DFT results

At the r²SCAN level, Y5Co2Ag2 (P-1) shows an Y 4d projected DOS at the Fermi level (states/eV per Y atom) of 0.89, a Co 3d projected DOS at the Fermi level (states/eV per Co atom) of 0.62 and an Ag 4d projected DOS at the Fermi level (states/eV per Ag atom) of 0.044.
According to r²SCAN, LiBa3Tc2O9 (P-3m1) has a Ba 5d projected DOS at the Fermi level (states/eV per Ba atom) of 0.049, a Tc 4d projected DOS at the Fermi level (states/eV per Tc atom) of 0.90 and an O 2p projected DOS at the Fermi level (states/eV per O atom) of 0.14.